PBEsol run on Hf2TaNb2CN4 (Cm) finished: unit cell volume = 219.8 Å³, number of formula units Z = 2
PET-OMAD-S (machine-learned potential) run on B7NP6 (I-4m2) finished: unit-cell volume = 299.6 Å³, number of atoms in the cell = 28